Calculations on Hg3BiI3 [Pm, monoclinic] (uniaxially strained by -4.5% along [010]) with DFT-r2SCAN (remark: doubtful: two programs disagree under PBEsol) yield a longest Hg–X distance (X = first-shell neighbor) of 3.232 Å.
Calculations on NaLa(CO3)2 [Pmc21, orthorhombic] with DFT-HSE06 yield a formation energy of -2.2 eV atom⁻¹.
With DFT-r2SCAN, we obtain for Ir2Zn3 [C2/m, monoclinic] a d_NN(Zn–Zn) of 2.53 Å and a minimum Ir–Zn interatomic distance of 2.59 Å.
Calculations on ordered TiGa0.75Al0.25 [Pmmm, orthorhombic] with DFT-r2SCAN yield a SC transition temperature (mu star = 0.10) of 0.34 K and a SC transition temperature (mu star = 0.16) of 0.00 K.
Calculations on Sc5Mg6Zr [Cmmm, orthorhombic] with DFT-r2SCAN yield a minimum Sc–Mg interatomic distance of 3.08 Å and a minimum Mg–Zr interatomic distance of 3.10 Å.
Calculations on Tl2MnSiS4 [I-42m] (on the lattice of Tl2MnSiSe4) with HISS yield a theoretical bandgap energy of 1.8 eV.
With r2SCAN+rVV10, we obtain for MgIn2Bi [P4/mmm, tetragonal] an electric field gradient V_zz at Mg of 1.09 ×10²¹ V/m², a η_Q(Mg) of 0.00, a modulus of the magnesium nuclear quadrupole coupling e²Qq/h of 5.26 MHz, a maximum magnesium nuclear quadrupole resonance (NQR) frequency of 1.58 MHz, an electric field gradient V_zz at In of 6.29 ×10²¹ V/m² and a η_Q(In) of 0.80.
With DFT-r2SCAN, we obtain for SrIrIn6 [P4/mmm, tetragonal] a formation energy of -0.4 eV atom⁻¹.
Calculations on Ca2HfTaAs4 [P2/m, monoclinic] with DFT-r2SCAN yield a L* value of 67, a CIELAB a* of 1, a CIELAB yellow-blue coordinate b* of 7 and a CIE 1976 a,b chroma of 7.
Calculations on kukharenkoite Ba2Ce(CO3)3F with r2SCAN+U yield a B_0 of 72 GPa.
With DFT-r2SCAN, we obtain for ordered AgGa0.5Al0.5SeS [C2, monoclinic] a B_0 of 61 GPa.
Calculations on TiW2O8 [P-3m1, trigonal] with PET-OMat-S+D3(BJ) (machine-learned potential) yield a lowest zone-center optical phonon frequency (negative if imaginary) of 63.20 cm^-1.
With DFT-r2SCAN, we obtain for a neutral As monovacancy in SnAs [I4mm, tetragonal] (32 atoms/cell) an average DOS within approximately ±0.4 eV of the Fermi level of 0.299 states/eV per atom.
Calculations on NbMnSi [P4/nmm] with DFT-r2SCAN yield an unscreened intraband plasma energy of 3.75 eV, a smallest principal value of unscreened ħω_p of 3.67 eV, a lowest plasmon energy of 19.99 eV, a total solar absorptance of an opaque surface of 43 %, a light transmittance τ_v of a 10 nm layer of 21 % and a hyperbolic bandwidth of 0.00 eV.
Calculations on VSe2 [R3m] with r2SCAN+rVV10 yield an E above hull of 5 meV atom⁻¹, a cohesive energy (E_coh) of 4.30 eV atom⁻¹ and a mass density of 5.63 g/cm³.
With DFT-r2SCAN, we obtain for CuAmOTe [P4/nmm, tetragonal] a 400–700 nm absorption cross section per volume of a sphere in water in the small-particle limit of 3.0 μm²/μm³ and a 700–1350 nm absorption cross section per volume of a sphere in water in the small-particle limit of 9.3 μm²/μm³.